Simulation summary

Compound	Space group	Method	Result
Co4PdGa5	P4/mmm, tetragonal	r²SCAN	first-neighbor distance r(Co–Ga) 2.47 Å; first-neighbor distance r(Pd–Ga) 2.66 Å
InTi4Te8	R3m, rhombohedral	r2SCAN+rVV10	first-neighbor distance r(Ti–Te) 2.71 Å; first-neighbor distance r(In–Te) 2.74 Å
Y4BiTeSe2	P2/m, monoclinic	r2SCAN+rVV10	first-neighbor distance r(Y–Se) 2.86 Å; first-neighbor distance r(Y–Bi) 3.09 Å; first-neighbor distance r(Y–Te) 3.12 Å
Ag7Au2Al2	C2/m, monoclinic	r²SCAN	first-neighbor distance r(Ag–Al) 2.65 Å; first-neighbor distance r(Au–Al) 2.66 Å; Ag–Ag nearest-neighbor distance 2.83 Å
Sc2Mn3RhSi4	P-4m2, tetragonal	r²SCAN	Si–Si nearest-neighbor distance 2.33 Å; first-neighbor distance r(Mn–Si) 2.36 Å; first-neighbor distance r(Rh–Si) 2.39 Å; first-neighbor distance r(Sc–Si) 2.92 Å
Ba2Rh2Zn	R-3m, rhombohedral	r2SCAN+rVV10	first-neighbor distance r(Rh–Zn) 2.60 Å; first-neighbor distance r(Ba–Rh) 2.75 Å
Y3In5	Cmmm, orthorhombic	r²SCAN	first-neighbor distance r(Y–In) 3.19 Å
CsKMgH4	Cmcm, orthorhombic	r²SCAN	first-neighbor distance r(Mg–H) 1.93 Å; first-neighbor distance r(K–H) 2.80 Å; first-neighbor distance r(Cs–H) 2.96 Å
Au(NO2)(NO3)4	P2_1/c, monoclinic	r2SCAN+rVV10	first-neighbor distance r(N–O) 1.12 Å; first-neighbor distance r(Au–O) 2.00 Å
La12RuIr6	R-3	r²SCAN	first-neighbor distance r(La–Ir) 2.79 Å; first-neighbor distance r(La–Ru) 2.80 Å
CaY2ZrN4	P2/m, monoclinic	r²SCAN	first-neighbor distance r(Zr–N) 2.28 Å; first-neighbor distance r(Y–N) 2.37 Å; first-neighbor distance r(Ca–N) 2.42 Å
Ni(SO4)2	C2/m, monoclinic	r2SCAN+U+rVV10	first-neighbor distance r(S–O) 1.42 Å; first-neighbor distance r(Ni–O) 1.90 Å
Mg3Ni3PtO8	R-3m, rhombohedral	r2SCAN+U	first-neighbor distance r(Pt–O) 2.02 Å; first-neighbor distance r(Mg–O) 2.10 Å; first-neighbor distance r(Ni–O) 2.11 Å
SrNiCu2	R3m	r²SCAN	first-neighbor distance r(Ni–Cu) 2.40 Å; Cu–Cu nearest-neighbor distance 2.41 Å; first-neighbor distance r(Sr–Ni) 2.88 Å
WMo5Rh6	Cmmm	r²SCAN	Mo–Mo nearest-neighbor distance 2.72 Å; Rh–Rh nearest-neighbor distance 2.73 Å; first-neighbor distance r(W–Mo) 2.73 Å
Fr2ScTe3	Cmcm	r2SCAN+rVV10	first-neighbor distance r(Sc–Te) 2.70 Å; first-neighbor distance r(Fr–Te) 3.94 Å
C18H14ClNO2	P2_1, monoclinic	r2SCAN+rVV10	first-neighbor distance r(C–H) 1.08 Å; first-neighbor distance r(C–N) 1.16 Å; first-neighbor distance r(C–O) 1.23 Å; C–C nearest-neighbor distance 1.37 Å; first-neighbor distance r(C–Cl) 1.74 Å
K2TlYO4	P2/m	r²SCAN	first-neighbor distance r(Y–O) 2.29 Å; first-neighbor distance r(Tl–O) 2.32 Å; first-neighbor distance r(K–O) 2.72 Å
Na2PaU2S6	C2/m, monoclinic	r2SCAN+rVV10	first-neighbor distance r(Pa–S) 2.73 Å; first-neighbor distance r(U–S) 2.79 Å; first-neighbor distance r(Na–S) 2.90 Å
LiBaHoTe3	Cmcm	r2SCAN+rVV10	first-neighbor distance r(Li–Te) 2.71 Å; first-neighbor distance r(Ho–Te) 3.04 Å; first-neighbor distance r(Ba–Te) 3.46 Å
NiSb2F8	C2/c, monoclinic	r2SCAN+U	first-neighbor distance r(Sb–F) 1.89 Å; first-neighbor distance r(Ni–F) 1.98 Å
CuPd3F9	Cc, monoclinic	r²SCAN	first-neighbor distance r(Cu–F) 1.88 Å; first-neighbor distance r(Pd–F) 1.89 Å
Hf6IrSn	R-3, rhombohedral	r²SCAN	first-neighbor distance r(Hf–Ir) 2.74 Å; first-neighbor distance r(Hf–Sn) 3.11 Å
Sc4Nb2Ga3N3	C2/c, monoclinic	r²SCAN	first-neighbor distance r(Nb–N) 2.13 Å; first-neighbor distance r(Sc–N) 2.18 Å; Ga–Ga nearest-neighbor distance 2.75 Å